Calculated properties

1. InSbV6 in Pm-3: DFT-r2SCAN V 3d contribution to N(EF) in states per eV per V atom 0.19, In 5s contribution to N(EF) in states per eV per In atom 0.003, In 5p contribution to N(EF) in states per eV per In atom 0.049, Sb 5s contribution to N(EF) in states per eV per Sb atom 0.003, Sb 5p contribution to N(EF) in states per eV per Sb atom 0.026
2. Y6C2PTe3 in C2/m: DFT-r2SCAN Y 4d contribution to N(EF) in states per eV per Y atom 0.41, C 2p contribution to N(EF) in states per eV per C atom 0.054, P 3p contribution to N(EF) in states per eV per P atom 0.027, Te 5s contribution to N(EF) in states per eV per Te atom 0.002, Te 5p contribution to N(EF) in states per eV per Te atom 0.056